With DFT (r2SCAN), we obtain for Ti12SnSb3 (space group Pmmm, #47) a mean Bader basin volume (Ti) of 14.3 Å³, a mean Bader basin volume (Sn) of 28.5 Å³ and a mean Bader basin volume (Sb) of 29.0 Å³.